Compound; Symmetry; Functional; E(VB) − E(VB−1) [eV]
MgGe3Br8; R-3m, #166; r2SCAN+rVV10; 0.01
AcRuTlH6; P3m1; r²SCAN; 0.89
Cs2PbCl3F; Immm, #71; r2SCAN+rVV10; 1.85
ordered Ba0.5Sr0.5Ga2O4; Imm2, #44; r²SCAN; 0.00
C10H12AgF4N2NbO3; Cmme, #67; r2SCAN+rVV10; 0.00
Fr3RhCl6; C2/m; r2SCAN+rVV10; 0.00
C2H5O6P; P21/c, #14; r2SCAN+rVV10; 0.00
C11H15ClN2O3S; P-1, #2; r2SCAN+rVV10; 0.00